First-principles data

| Compound | Space group | Method | Result |
|---|---|---|---|
| NbTi | Pmma, No. 51 | DFT-r2SCAN | cell volume V 212.6 Å³; number of formula units Z 6; volume per atom 17.72 Å³ |
| CrMoO8Sr4 | C2/m, No. 12 | r2SCAN+U | cell volume V (28 atoms) 382.5 Å³ |
| AlInZr6 | Pm-3, No. 200 | DFT-r2SCAN | cell volume V 175.1 Å³; number of formula units Z 1 |
| Sr2PtAu3 | R-3m | DFT-r2SCAN | cell volume V (hexagonal axes) 396.1 Å³; number of atoms in the cell 18 |
| Sc2HfAlC | P4/mmm | MACE-MPA-0 (machine-learned potential) | cell volume V 89.45 Å³; number of formula units Z 1 |
| Cs2RbIrO6 | Fm-3m | SOGGA11-X | cell volume V (40 atoms) 768.8 Å³; volume per atom 19.22 Å³ |
| N2O6Sr | Pa-3, No. 205 | DFT-r2SCAN | cell volume V (36 atoms) 468.7 Å³ |
| GaKO2 | I-42d, No. 122 | DFT-r2SCAN | cell volume V (Z = 4) 242.3 Å³ |
| Hf2ZrS2Se4 | P3m1 | r2SCAN+D3(BJ) | cell volume V 219.2 Å³; number of formula units Z 1 |
| Mg4TlAg3 | Im-3m | PET-OMAD-S (machine-learned potential) | cell volume V (Z = 2) 302.2 Å³ |
| 3R-CaGe2 | - | DFT-PBE | cell volume V (hexagonal axes) 220.9 Å³; number of formula units Z 3; volume per atom 24.55 Å³ |
| η-Hf3N2 | R-3m | PET-OMat-S (machine-learned potential) | cell volume V (hexagonal axes, Z = 3) 209.3 Å³; volume per atom 13.95 Å³ |